Computed values

r²SCAN+U predicts that kagome-staircase Ni3V2O8 has an electrons per atom (filled shells, Ni 3d) of 8.2, a band centre from the valence band top (filled shells, Ni 3d) of -2.59 eV, an electrons per atom (filled shells, V 3d) of 2.9, a band centre from the valence band top (filled shells, V 3d) of -3.55 eV, an electrons per atom (filled shells, O 2p) of 4.9 and a band centre from the valence band top (filled shells, O 2p) of -2.95 eV.
TASK predicts that Er1 Ir4 Mn1 [F-43m] (constrained to the ErMnCo4 lattice) has a density of states within about 0.2 eV of the Fermi level of 0.755 states/eV per atom, a spin polarisation near the Fermi level of -18.01 % and a largest spin moment on one atom of 4.184 μB.
r²SCAN+rVV10 predicts that Ba4NTe2 [I4/mmm] has a permittivity at 633 nm (ε1) of 3.7 and a permittivity at 633 nm (ε2) of 1.1.
r²SCAN+rVV10 gives melt-quenched amorphous Sn–Ge–Si–Te (13 at.% Sn, 13 at.% Ge, 11 at.% Si and 63 at.% Te) (remark: a learned potential made the glass) a density of 5.27 g/cm³.